First-principles data

monoclinic Pd2 Y4 Zn5 [P2/m] was studied in DFT-r2SCAN, where its ρλ along the worst axis equals 22.2 ×10⁻¹⁶ Ω m².

Within DFT-r2SCAN, tetragonal Ba3 O5 Sc2 Te1 [P4/mmm] is found to have a Bader partial charge averaged over Ba sites of 1.48 e, a Bader partial charge averaged over Sc sites of 2.03 e, a Bader partial charge averaged over O sites of -1.42 e and a Bader partial charge averaged over Te sites of -1.38 e.

cubic Ba4 Mg1 O12 Sn3 [Im-3m] was studied in DFT-r2SCAN, where its absorptive part of the interband relative permittivity at 0.5 eV equals 6.6, its absorptive part of the interband relative permittivity at 0.75 eV equals 3.7, its absorptive part of the interband relative permittivity at 1 eV equals 2.8, its absorptive part of the interband relative permittivity at 1.25 eV equals 0.88, its absorptive part of the interband relative permittivity at 1.5 eV equals 0.95 and its absorptive part of the interband relative permittivity at 2 eV equals 0.28.

Within DFT-r2SCAN, Sr2Pt4AlSi3 [P-4m2] is found to have a volume of 18.6 Å³ per atom.